## Lu2MnO4 [Fd-3m], temperature: 300, grain: 50
Boltzmann equation in PET-OMat, on a structure that the potential relaxed and DFT didn't results
MLIP-BTE ⟨κ_lat⟩ at room temperature: 11.42 W/m-K
largest eigenvalue of the κ_l tensor at room temperature (MLIP + BTE): 11.42 W/m-K
LTC in the most thermally resistive direction at room temperature from the phonon Boltzmann equation with MLIP force constants: 11.42 W/m-K
ratio of κ_L along the most conductive direction to that along the least conductive at room temperature (Boltzmann transport, ML interatomic potential): 1.00
isotopically pure mean κ_L at room temperature (MLIP, BTE): 11.42 W/m-K
MLIP-BTE average phonon linewidth normalized by frequency at room temperature: 2.17 %

## BaBiCuTe3 [Pnma], temperature: 300
Boltzmann equation in PET-MAD, on a structure that the potential relaxed and DFT didn't results
MLIP-BTE ⟨κ_lat⟩ at room temperature: 0.74 W/m-K
largest eigenvalue of the κ_l tensor at room temperature (MLIP + BTE): 1.07 W/m-K
LTC in the most thermally resistive direction at room temperature from the phonon Boltzmann equation with MLIP force constants: 0.51 W/m-K
ratio of κ_L along the most conductive direction to that along the least conductive at room temperature (Boltzmann transport, ML interatomic potential): 2.08
isotopically pure mean κ_L at room temperature (MLIP, BTE): 0.75 W/m-K
MLIP-BTE average phonon linewidth normalized by frequency at room temperature: 4.62 %

## boron carbide (B4C) [Cm], temperature: 300
Boltzmann equation in PET-MAD, on a structure that the potential relaxed and DFT didn't results
MLIP-BTE ⟨κ_lat⟩ at room temperature: 56.34 W/m-K
isotopically pure mean κ_L at room temperature (MLIP, BTE): 61.96 W/m-K
MLIP-BTE average phonon linewidth normalized by frequency at room temperature: 0.39 %
fractional contribution of the wave-like channel to κ_ph at room temperature from the BTE using a machine-learning potential (MLP): 0.79 %
four-phonon scattering rate normalized to the total rate for heat-carrying phonons at room temperature (BTE with MLP force constants): 2.6 %
mean free path above which phonons carry half of the heat at room temperature (Boltzmann transport, machine-learned potential): 161.8 nm
measured: B4C (R-3m): thermal conductivity = 27 W/(m K) (ceramic, 298 K, typical recommended value)

## CsKCdSiTe4 [C2/c], temperature: 300
Boltzmann equation in PET-MAD, on a structure that the potential relaxed and DFT didn't results
MLIP-BTE ⟨κ_lat⟩ at room temperature: 0.26 W/m-K
largest eigenvalue of the κ_l tensor at room temperature (MLIP + BTE): 0.29 W/m-K
LTC in the most thermally resistive direction at room temperature from the phonon Boltzmann equation with MLIP force constants: 0.24 W/m-K
ratio of κ_L along the most conductive direction to that along the least conductive at room temperature (Boltzmann transport, ML interatomic potential): 1.21
isotopically pure mean κ_L at room temperature (MLIP, BTE): 0.27 W/m-K
MLIP-BTE average phonon linewidth normalized by frequency at room temperature: 5.86 %

## BiScS3 [Pnma], temperature: 300
Boltzmann equation in PET-MAD, on a structure that the potential relaxed and DFT didn't results
MLIP-BTE ⟨κ_lat⟩ at room temperature: 2.72 W/m-K
largest eigenvalue of the κ_l tensor at room temperature (MLIP + BTE): 4.94 W/m-K
LTC in the most thermally resistive direction at room temperature from the phonon Boltzmann equation with MLIP force constants: 0.95 W/m-K
ratio of κ_L along the most conductive direction to that along the least conductive at room temperature (Boltzmann transport, ML interatomic potential): 5.21
isotopically pure mean κ_L at room temperature (MLIP, BTE): 2.73 W/m-K
MLIP-BTE average phonon linewidth normalized by frequency at room temperature: 2.46 %

## NaInSb3As [Pnma], temperature: 300
Boltzmann equation in PET-MAD, on a structure that the potential relaxed and DFT didn't results
MLIP-BTE ⟨κ_lat⟩ at room temperature: 0.97 W/m-K
largest eigenvalue of the κ_l tensor at room temperature (MLIP + BTE): 1.78 W/m-K
LTC in the most thermally resistive direction at room temperature from the phonon Boltzmann equation with MLIP force constants: 0.51 W/m-K
ratio of κ_L along the most conductive direction to that along the least conductive at room temperature (Boltzmann transport, ML interatomic potential): 3.49
isotopically pure mean κ_L at room temperature (MLIP, BTE): 0.97 W/m-K
MLIP-BTE average phonon linewidth normalized by frequency at room temperature: 3.45 %

## Ca3HfSi2O9 [P2_1/c], temperature: 300
Boltzmann equation in PET-MAD, on a structure that the potential relaxed and DFT didn't results
MLIP-BTE ⟨κ_lat⟩ at room temperature: 1.95 W/m-K
largest eigenvalue of the κ_l tensor at room temperature (MLIP + BTE): 2.41 W/m-K
LTC in the most thermally resistive direction at room temperature from the phonon Boltzmann equation with MLIP force constants: 1.61 W/m-K
ratio of κ_L along the most conductive direction to that along the least conductive at room temperature (Boltzmann transport, ML interatomic potential): 1.50
isotopically pure mean κ_L at room temperature (MLIP, BTE): 1.96 W/m-K
MLIP-BTE average phonon linewidth normalized by frequency at room temperature: 2.71 %

## Pt3TiO8 [P-1], temperature: 300, grain: 50
Boltzmann equation in PET-MAD, on a structure that the potential relaxed and DFT didn't results
MLIP-BTE ⟨κ_lat⟩ at room temperature: 25.88 W/m-K
largest eigenvalue of the κ_l tensor at room temperature (MLIP + BTE): 42.06 W/m-K
LTC in the most thermally resistive direction at room temperature from the phonon Boltzmann equation with MLIP force constants: 11.57 W/m-K
ratio of κ_L along the most conductive direction to that along the least conductive at room temperature (Boltzmann transport, ML interatomic potential): 3.64
isotopically pure mean κ_L at room temperature (MLIP, BTE): 26.04 W/m-K
MLIP-BTE average phonon linewidth normalized by frequency at room temperature: 0.77 %

## Sr2Bi2Te5 [P-3m1], temperature: 300
Boltzmann equation in PET-MAD, on a structure that the potential relaxed and DFT didn't results
MLIP-BTE ⟨κ_lat⟩ at room temperature: 1.49 W/m-K
largest eigenvalue of the κ_l tensor at room temperature (MLIP + BTE): 2.06 W/m-K
isotopically pure mean κ_L at room temperature (MLIP, BTE): 1.50 W/m-K
MLIP-BTE average phonon linewidth normalized by frequency at room temperature: 2.17 %
fractional contribution of the wave-like channel to κ_ph at room temperature from the BTE using a machine-learning potential (MLP): 9.05 %
four-phonon scattering rate normalized to the total rate for heat-carrying phonons at room temperature (BTE with MLP force constants): 7.5 %